Calculated properties

Q: What does r²SCAN give for tetragonal AlInLi2Se4 (I-4)?
A: The shear modulus is 17 GPa and the Young's modulus is 45 GPa.